compound; symmetry; case; functional; remark; result; observed
Na2ZnS2; Ibam, no. 72; -; r²SCAN; -; "wavenumber of the most intense infrared band 211 cm^-1; integrated molar absorption coefficient of the strongest IR band 371 km/mol; total infrared intensity 1243 km/mol; largest ωLO among the polar modes 333 cm^-1"; -
AlAsS4; I222, no. 23; -; r2SCAN+rVV10; -; "dNN(As–S) 2.18 Å; dNN(Al–S) 2.27 Å"; -
GdY3O6; C2, no. 5; -; r2SCAN and HSE06; signs depend on the cell's orientation; "d34 0.2 pC/N; d36 0.0 pC/N"; -
V3Fe2Ga2; R-3m, no. 166; -; r²SCAN; -; "EFG tensor eigenvalue Vzz for Fe 2.28 ×10²¹ V/m²; ηQ(Fe) 0.00; EFG tensor eigenvalue Vzz for Ga 4.63 ×10²¹ V/m²; ηQ(Ga) 0.00; magnitude of the Ga quadrupole coupling constant 19.1 MHz; highest nuclear quadrupole resonance frequency of gallium 9.57 MHz"; -
Y4ZnIn; P4/mmm; -; r²SCAN; -; "dNN(Y–Zn) 3.12 Å; dNN(Y–In) 3.26 Å"; -
BaRuIn2Ga; P4/mmm, no. 123; -; r²SCAN; -; "absorption cross section per unit volume of a small sphere in water from 400 to 700 nm 11 μm²/μm³; absorption cross section per unit volume of a small sphere in water from 700 to 1350 nm 3.6 μm²/μm³"; -
CaAuZn2Si; I4mm, no. 107; -1.2% axial strain in the [100] direction; HISS; -; lowest optical phonon frequency at Γ (imaginary shown as negative) 93.98 cm^-1; -
cubic chromium(110)/cubic FeCo(110) stack; -; -; r2SCAN+rVV10; -; "interface separation energy 5.37 J/m2; minimum interfacial distance 2.54 Å; work function difference (Cr minus FeCo) 0.0929 eV"; -
BaPt(BO3)2; R-3, no. 148; -; r²SCAN; -; "per-atom electron population of the occupied Ba(5p) states 5.9; occupied Ba 5p band centre relative to the VBM -10.92 eV; per-atom electron population of the occupied Pt(5d) states 7.7; occupied Pt 5d band centre relative to the VBM -3.30 eV; per-atom electron population of the occupied B(2p) states 1.0; occupied B 2p band centre relative to the VBM -5.13 eV"; -
Ra3Hf2O7; I4/mmm, no. 139; -; r²SCAN; -; splitting of the top two valence bands 0.00 eV; -
BaTl2Cr2O8; R-3m, no. 166; neutral oxygen monovacancy (2-fold site), 26 atoms/cell; r²SCAN; doubtful; maximum local spin moment 1.403 μ_B; -
ZrMn2Cu3; P4/mmm, no. 123; using the ZrMn2Zn3 cell parameters; PBEsol+DMFT; -; "maximum PM-phase persistent d-shell moment 3.635 μ_B; largest instantaneous d-shell magnetic moment 3.755 μ_B"; -
CaIn2P2; R-3m, no. 166; -; DFT-LDA; -; computed Eg 0.28 eV; -
BaSr2NiO4; C2/c, no. 15; -; rev-vdW-DF2; -; net magnetization 0.25 μB/atom; -
HfNb2Te6; C2/m, no. 12; atomically thin sheet, 1-layer; r2SCAN+D3(BJ); -; cleavage energy 0.32 J/m2; -
YAuInGa4; P4/mmm, no. 123; -; DFT-LDA; doubtful: it includes the strain energy of another functional's geometry; enthalpy of formation -0.37 eV/atom; -
Cu5Ag2(001) surface; I4/mmm, no. 139; -; r²SCAN; -; E_surf 0.99 J/m2; -
CuAl3P2Se2; P-4m2, no. 115; -; r2SCAN + spin-orbit coupling; The undoped crystal's own electrons and holes change the coefficient by 10 μV/K or more up to 10¹⁸ per cm³ at 900 K, and the second set's often at heavier doping and lower temperature too. Those values hang on the gap, and on giving electrons and holes the same relaxation time. r2SCAN usually makes a gap too narrow. HSE06 gives these bands a gap of 1.87 eV; "electrical conductivity per relaxation time σ/τ of the undoped material at 600 K 0.00014 ×10¹⁸ per Ω m s; electrical conductivity per relaxation time σ/τ of the undoped material at 900 K 0.012 ×10¹⁸ per Ω m s"; -
BaPd5P2; Immm, no. 71; -; r²SCAN; -; average interband ε₂ between 800 and 2500 nm 22; -
V3Rh; Immm, no. 71; -; r²SCAN; -; "shortest V–V bond length 2.54 Å; dNN(V–Rh) 2.59 Å"; -
F-43m BP(110) on Pnma LaInO3(100); -; -; r2SCAN+rVV10; -; "interface separation energy 2.19 J/m2; minimum interfacial distance 1.43 Å; interfacial dipole shift 1.47 eV"; -
Ca3Al2N4; C2/c, no. 15; -; r²SCAN; -; "energy above the convex hull 0.0 meV per atom; cohesive energy per atom 4.96 eV/atom; mass density 3.21 g/cm^3"; Ca3Al2N4 (monoclinic, second polymorph): density = 3.166 g/cm³ (single crystal, calculated from X-ray cell)
BaNiIrO6; P312, no. 149; -; r2SCAN+U; -; "per-atom electron population of the occupied O(2p) states 4.9; occupied O 2p band centre relative to the VBM -3.29 eV"; -
Ca2PdSb2; C2/m, no. 12; -; HSE; -; computed band gap including spin-orbit coupling 0.00 eV; -